Computed values

[r²SCAN] FeCu6GeS8 in F-43m: calculated bandgap energy = 0.00 eV
[r²SCAN] PdAs2 in Pnnm: optical absorption per unit volume of a small spherical particle in water between 400 and 700 nm = 10 μm²/μm³, optical absorption per unit volume of a small spherical particle in water between 700 and 1350 nm = 3.6 μm²/μm³
[r2SCAN+SOC] stannite SnHgCu2Te4 (remark: The undoped crystal's own electrons and holes change the coefficient by 10 μV/K or more up to 10²⁰ per cm³ at 300 K, up to 10²⁰ at 600 K and up to 10²⁰ at 900 K, and the second set's often at heavier doping and lower temperature too. Those values, of which some even have their sign reversed, hang on the overlap, and on giving electrons and holes the same relaxation time. r2SCAN can close a real gap. HSE06 gives these bands a gap of 0.19 eV): intrinsic σ/τ along the a axis at 300 K = 8.5 ×10¹⁸ per Ω m s, intrinsic σ/τ along the a axis at 600 K = 11 ×10¹⁸ per Ω m s, intrinsic σ/τ along the a axis at 900 K = 14 ×10¹⁸ per Ω m s, c-axis electrical conductivity per relaxation time σ/τ of the undoped material at 300 K = 8.0 ×10¹⁸ per Ω m s, c-axis electrical conductivity per relaxation time σ/τ of the undoped material at 600 K = 9.8 ×10¹⁸ per Ω m s, c-axis electrical conductivity per relaxation time σ/τ of the undoped material at 900 K = 13 ×10¹⁸ per Ω m s
[r2SCAN+rVV10] C9H10NO9Tb in P-1: K/μ = 1.62, longitudinal wave velocity = 3.90 km s⁻¹, transverse sound velocity = 2.27 km s⁻¹, mean sound speed = 2.52 km s⁻¹, θD = 350 K, minimum phonon thermal conductivity = 1.0 W m⁻¹ K⁻¹
[r²SCAN] Sn4PtIrCa2 in Amm2: D(EF) with spin-orbit interaction = 0.33 per eV per atom
[r²SCAN] TaVMo2B4 in Amm2: average Bader volume of Ta = 11.8 Å3, average Bader volume of V = 9.0 Å3, average Bader volume of Mo = 13.2 Å3, average Bader volume of B = 8.7 Å3
[r²SCAN] YMoN3 in C2/c: K/μ = 1.39, longitudinal wave velocity = 4.82 km s⁻¹, transverse sound velocity = 2.92 km s⁻¹, mean sound speed = 3.23 km s⁻¹, θD = 391 K, minimum phonon thermal conductivity = 0.98 W m⁻¹ K⁻¹
[GGA-PBEsol] Sn2Mo5V in P-4m2: density of electronic states g(E) within roughly 0.2 eV on either side of the Fermi level = 0.573 states/eV per atom
[r2SCAN+rVV10] In2Te2S in C2/m: formation energy relative to the convex hull = 65 meV/atom, cohesive energy Ec = 3.15 eV atom⁻¹, crystallographic density Dx = 4.94 g/cc, heat of formation with spin-orbit effects included = -0.469 eV atom⁻¹
[GW (G₀W₀@PBEsol)] ordered Cd0.6Zn0.4Se0.6Te0.4 in Cm, -1.5% uniaxial strain along [100]: calculated bandgap energy = 1.18 eV
[r²SCAN] Zr2MoPd in P4/mmm: average QTAIM charge of Zr = 1.31 e, average QTAIM charge of Mo = -1.06 e, average QTAIM charge of Pd = -1.56 e
[r2SCAN with HSE06 band edges] CuTb3SiSe7 in P6_3, magnesium replacing terbium (Mg_Tb), in the growth that favours it most (remark: further charges may be stable): E_form at the VBM (q = 0) = 1.24 eV, E_form at the VBM (q = -1) = 1.67 eV
[r²SCAN] BiAl2La5 in I4/mcm: total spin moment (SOC included) = 0.96 μB per formula unit
[r²SCAN] Er2SiO4S in Cmce: position of the strongest infrared absorption band = 903 cm-1, infrared intensity IIR of the strongest IR-active phonon = 919 km/mol, IR intensity summed over all modes = 5661 km/mol, frequency of the highest polar LO mode = 1034 cm-1
[PBEsol+DMFT] Al9Fe2 in P2_1/c: largest long-lived d-shell local moment in the paramagnetic state = 0.197 μB, largest equal-time local magnetic moment of any d shell = 1.604 μB, mass enhancement m*/m = 1.166
[r2SCAN+rVV10] Pb3As2Te6 in R-3m: formation energy relative to the convex hull = 54 meV/atom, cohesive energy Ec = 2.99 eV atom⁻¹, crystallographic density Dx = 7.47 g/cc, heat of formation with spin-orbit effects included = -0.171 eV atom⁻¹